Calculated properties

r²SCAN+rVV10 gives the Ti₃MoC₄(11-20) surface (R-3m) (6.1 Å thick layer) a mean density of states in a window of roughly ±0.2 eV centred on E_F of 0.418 states/eV per atom.
vdW-DF2 gives SrPt₃P (P4mm) a mean density of states in a window of roughly ±0.2 eV centred on E_F of 0.621 states/eV per atom.